At the DFT (r2SCAN) level, LaRuSi3 [I4mm] shows a density ρ of 5.94 g cm⁻³, a decomposition energy (negative if stable) of 4 meV/atom, an atomization energy per atom of 5.58 eV atom⁻¹ and a total density of states (TDOS) at EF of 0.37 per eV per atom.
At the DFT (r2SCAN) level, Ta₄CoP [P4/mcc] shows a density ρ of 14.58 g cm⁻³, an atomization energy per atom of 7.13 eV atom⁻¹ and a total density of states (TDOS) at EF of 0.49 per eV per atom.
According to DFT (r2SCAN), NiPt [R3̄m] has a density ρ of 15.74 g cm⁻³, a decomposition energy (negative if stable) of 20 meV/atom, an atomization energy per atom of 5.28 eV atom⁻¹ and a total density of states (TDOS) at EF of 0.61 per eV per atom.
According to r2SCAN+rVV10, Ba₃AsBr₃ [Pmmm] has a density ρ of 4.20 g cm⁻³ and an atomization energy per atom of 4.16 eV atom⁻¹.
At the DFT (r2SCAN) level, NiMnSbO₆ [Cmmm] shows a density ρ of 6.07 g cm⁻³, a decomposition energy (negative if stable) of 48 meV/atom, an atomization energy per atom of 4.58 eV atom⁻¹ and a total density of states (TDOS) at EF of 0.19 per eV per atom.
According to DFT (r2SCAN), MgHfNi2P2 [Pmn21] has a density ρ of 7.81 g cm⁻³, a decomposition energy (negative if stable) of 24 meV/atom, an atomization energy per atom of 4.94 eV atom⁻¹ and a total density of states (TDOS) at EF of 0.06 per eV per atom.
At the r2SCAN+U level, MnSbO₃F [Cc] shows a density ρ of 5.57 g cm⁻³ and a total density of states (TDOS) at EF of 0.021 per eV per atom.
According to DFT (PBE), Ta₃Co [Fm3̄m] has a density ρ of 15.39 g cm⁻³, a decomposition energy (negative if stable) of 205 meV/atom, an atomization energy per atom of 7.34 eV atom⁻¹ and a total density of states (TDOS) at EF of 0.71 per eV per atom.
According to DFT (r2SCAN), TiCuGa [P6₃/mmc] (non-spin-polarized) has a density ρ of 7.02 g cm⁻³, an atomization energy per atom of 4.17 eV atom⁻¹ and a total density of states (TDOS) at EF of 0.95 per eV per atom.
At the DFT (r2SCAN) level, SrFeBe₂H₈ [P3̄m1] shows a density ρ of 3.12 g cm⁻³ and an atomization energy per atom of 2.91 eV atom⁻¹.
At the r2SCAN+rVV10 level, Rb2Li12S7 [P-6] shows a density ρ of 2.28 g cm⁻³ and an atomization energy per atom of 3.48 eV atom⁻¹.
At the r2SCAN+rVV10 level, Li5Hg2Bi5 [P4/mmm] shows a density ρ of 8.70 g cm⁻³, a decomposition energy (negative if stable) of 23 meV/atom, an atomization energy per atom of 2.19 eV atom⁻¹ and a total density of states (TDOS) at EF of 0.25 per eV per atom.